Computed values

- LiMgCl3 in #12: r²SCAN+rVV10 volume of the conventional unit cell (20 atoms) 401.4 Å³
- CuTi2O5 in #15: HSE06 unit-cell volume 337.6 Å³, number of formula units Z 4
- AgIn2 in #225: LAK unit cell volume 323.0 Å³, number of atoms in the cell 12, volume per atom 26.92 Å³
- K2Ba4W2O11 in P1: r²SCAN unit cell volume 331.7 Å³, number of formula units Z 1
- Mn6O11F in #38: r²SCAN+U unit cell volume (36 atoms) 342.0 Å³, volume per atom 9.500 Å³
- Li2BaCdBi2 in #38: r²SCAN cell volume (Z = 2) 363.7 Å³
- HfAgF6 in R-3: SevenNet-0 (machine-learned potential) unit cell volume (hexagonal axes, 24 atoms) 415.7 Å³
- LiAsH6 in #148: r²SCAN unit cell volume (hexagonal axes, Z = 3) 206.2 Å³